First-principles data

At the r2SCAN meta-GGA level, SnGeO4 in Pnc2 (remark: without LO-TO splitting) shows a highest Γ-point phonon frequency of 779 cm^-1. At the SevenNet-0 (machine-learned potential) level, AuGaSSe in I212121 (remark: doubtful: it relaxed to a cell whose proportions differ from the given one's by over 8%) shows a bulk modulus K of 53 GPa. According to r2SCAN meta-GGA, Ca<sub>8</sub>AlSn<sub>2</sub> in Immm, #71 has an occupation n_3p per Al atom of 3.7, a centre of gravity of the occupied Al 3p states with respect to the Fermi energy of -1.43 eV, an occupation n_5s per Sn atom of 1.7, a centre of gravity of the occupied Sn 5s states with respect to the Fermi energy of -7.53 eV, an occupation n_5p per Sn atom of 4.4 and a centre of gravity of the occupied Sn 5p states with respect to the Fermi energy of -2.15 eV. According to r²SCAN+rVV10, Rb<sub>2</sub>P<sub>3</sub> in Fmmm, #69 has a highest lattice vibrational frequency of 521 cm^-1, an average phonon frequency of 178 cm^-1, an equivalent Debye temperature for the first phonon frequency moment of 341 K, a widest gap in the phonon density of states of 146 cm^-1, a zero-point energy of 33.1 meV/atom and a constant-volume specific heat capacity at 298 K of 0.431 J g⁻¹ K⁻¹. According to r2SCAN meta-GGA, LaCu<sub>8</sub>Zn<sub>4</sub> in I4/mmm, #139 has an imaginary part of the interband dielectric function at 0.5 eV of 100, an imaginary part of the interband dielectric function at 0.75 eV of 86, an imaginary part of the interband dielectric function at 1 eV of 52, an imaginary part of the interband dielectric function at 1.25 eV of 30, an imaginary part of the interband dielectric function at 1.5 eV of 22 and an imaginary part of the interband dielectric function at 2 eV of 12. According to r²SCAN with spin–orbit coupling, Na<sub>2</sub>LiBiBr<sub>6</sub> in R3, #146 has a spin splitting ΔE<sub>VB</sub> of 44 meV, a spin splitting of the conduction band of 49 meV and a conduction band spin splitting parameter α<sub>c</sub> of 0.25 eV Å. According to r²SCAN+rVV10, C11H6O4 in P-1 has a shear modulus μ of 6.8 GPa, an E of 17.9 GPa, a negative ratio of transverse to axial strain of 0.31, a theoretical density of 1.69 g/cm^3, a bulk modulus (K) of 14.5 GPa and a universal anisotropic index of 4.2. According to r²SCAN+rVV10, HfPtS<sub>4</sub> in P-3m1, #164 (in the unit cell of TiPtS<sub>4</sub>) has an average distance from each atom to its closest neighbor of 2.439 Å and an avg. NN distance at the Hf site (6 neighbors) of 2.505 Å. According to r2SCAN meta-GGA, Rb<sub>2</sub>PdTe<sub>3</sub>O<sub>12</sub> in R-3m, #166 has an effective mass of holes in the a–b plane of 5.0 m_0 and a c-axis hole mass m<sub>h</sub>,c of 2.3 m_0. At the r²SCAN with HSE06 band edges level, nitrogen at the oxygen position (NO) in Bi<sub>4</sub>Ge<sub>3</sub>O<sub>12</sub> in I-43d, #220 shows a transition level ε(+1/0) measured from the VBM of 0.82 eV, a transition level ε(+1/0) measured down from the CBM of 4.14 eV, a transition level ε(0/-1) measured from the VBM of 1.68 eV and a transition level ε(0/-1) measured down from the CBM of 3.27 eV. At the r2SCAN meta-GGA level, Ta<sub>2</sub>V<sub>3</sub>W<sub>6</sub> in C2/m, #12 shows a net magnetization of 0.1 μB per atom. At the r2SCAN meta-GGA level, CoNi<sub>2</sub>PtN in P4/mmm, #123 shows a shear modulus μ of 90.0 GPa, an E of 240 GPa, a negative ratio of transverse to axial strain of 0.33, a theoretical density of 11.8 g/cm^3, a bulk modulus (K) of 237 GPa and a universal anisotropic index of 0.24.